{"formula": "intermetallic V2Ru", "sg": "I4/mmm", "xc": "PET-OMat-S (machine-learned potential)", "formation energy from the elements [eV/atom]": -0.32}
{"formula": "ordered Hf0.5Ti0.5Pd3(20-21) surface", "sg": "P6_3/mmc", "xc": "r²SCAN", "surface formation energy [J m-2]": 2.01}
{"formula": "TaAsTe", "sg": "Immm", "xc": "r²SCAN", "bandgap calculated with spin–orbit coupling (SOC) [eV]": 0.00}
{"formula": "zinc-blende cadmium monosulfide", "xc": "PBE0", "theoretical E_g [eV]": 2.63, "expt.": "band gap = 2.41 eV (cubic)"}
{"formula": "Y3O2F5", "sg": "Pnma", "case": "T = 300 K", "xc": "r²SCAN", "phonon frequency below which 50% of the heat is carried for a grain size of 100 nm [cm⁻¹]": 83, "phonon frequency below which 90% of the heat is carried for a grain size of 100 nm [cm⁻¹]": 201}
{"formula": "Ba2CuRhO6", "sg": "C2/m", "xc": "r²SCAN", "saturation magnetization [T]": 0.35, "spin polarization ratio at the Fermi level [%]": -100}
{"formula": "K2Hg3Si2S8", "sg": "C2", "xc": "r2SCAN+rVV10 shifted to the HSE06 gap", "long-wavelength index of refraction": 2.26, "electronic dielectric constant": 5.12, "refractive index at 589 nm": 2.38, "long-wavelength birefringence": 0.263, "birefringence Δn at 589 nm": 0.297, "threshold energy for direct absorption of 1 per micrometer [eV]": 3.34}
{"formula": "dysprosium magnesium germanide (Dy2MgGe2)", "sg": "P4/mbm", "xc": "r²SCAN", "imaginary part of the interband dielectric function at 0.5 eV": 16, "imaginary part of the interband dielectric function at 0.75 eV": 20, "imaginary part of the interband dielectric function at 1 eV": 17, "imaginary part of the interband dielectric function at 1.25 eV": 14, "imaginary part of the interband dielectric function at 1.5 eV": 15, "imaginary part of the interband dielectric function at 2 eV": 18}
{"formula": "AuAlSi2As4", "sg": "I-4", "case": "temperature: 600, bands: hse06, carriers: electrons, doping: 19", "xc": "r2SCAN's bands fitted to HSE06's (with spin-orbit coupling)", "E_g used (HSE06+SOC) [eV]": 1.14}
{"formula": "lanthanum rhodium zinc silicide (La3Rh2Zn2Si4)", "sg": "Immm", "xc": "r²SCAN", "ħω_p [eV]": 3.43, "Fermi velocity v_F (rms) [×10⁵ m/s]": 4.15, "ρ_0 × λ [×10⁻¹⁶ Ω m²]": 19.0, "ω_p,min [eV]": 2.95, "maximum plasma frequency [eV]": 4.16, "best-axis ρλ [×10⁻¹⁶ Ω m²]": 14.4}
{"formula": "strontium indium germanide (Sr2InGe2)", "sg": "P4/mbm", "xc": "r²SCAN", "stiffness matrix element C11 [GPa]": 62.6, "stiffness matrix element C12 [GPa]": 30.5, "stiffness matrix element C13 [GPa]": 26.2, "stiffness matrix element C33 [GPa]": 99.8, "stiffness matrix element C44 [GPa]": 42.0, "stiffness matrix element C66 [GPa]": 38.2}
{"formula": "HfNb3N4", "sg": "Pmm2", "xc": "LDA", "remark": "doubtful: it includes the strain energy of another functional's geometry", "formation energy from the elements [eV/atom]": -1.68}